| Formula | Space group | Method | Result |
|---|---|---|---|
| Ir2CaGe2 | I4/mmm | DFT (r2SCAN) | D_calc 10.56 g cm⁻³; energy above the convex hull of competing phases -99 meV per atom; cohesive energy of the solid 5.55 eV/atom; total density of states (TDOS) at EF 0.25 per eV per atom |
| ZnEuSi | P63/mmc | DFT (r2SCAN) | mean Bader atomic volume of europium 20.5 Å3; mean Bader atomic volume of zinc 19.0 Å3; mean Bader atomic volume of silicon 26.6 Å3 |
| LiNa2OCl | P4/mmm | DFT (r2SCAN) | volume per atom 15.5 Å^3/atom |
| NiRhPd2 | P4/mmm | DFT (r2SCAN) | formation energy from the elements 0.06 eV/atom |
| ordered Mg0.4Cd0.2Zn0.4Se | Imm2 | r²SCAN and r²SCAN+rVV10 | refractive index for light polarized along the a axis 2.343; refractive index for polarisation parallel to the b-axis 2.318; refractive index for polarisation parallel to the c-axis 2.328 |
| LaCsI4 | Cmc21 | r²SCAN+rVV10 | absolute value of the nuclear quadrupole coupling constant of lanthanum 33.0 MHz; frequency of the uppermost La NQR line 7.00 MHz |
| UMgRbTe3 | P21/m | r²SCAN+rVV10 shifted to the HSE06 gap | long-wavelength refractive index 2.54; high-frequency dielectric constant 6.47; RI at 589 nm 2.22; birefringence in the long-wavelength limit 0.463; optical anisotropy Δn (589 nm) 0.271; threshold energy for direct absorption of 1 per micrometer 0.92 eV |
| AgAuSc | I4mm | r²SCAN+SOC | DOS near EF (about ±0.2 eV) 0.352 states/eV per atom; mean Fermi speed 5.638 10⁵ m/s |